First-principles data

CuTe (001) (Pmmn) grown on TiSi2 (010) (Cmcm) | r²SCAN+rVV10 | work of separation 1.14 J/m^2 | minimum interfacial distance 2.69 Å | V_CPD 0.80 eV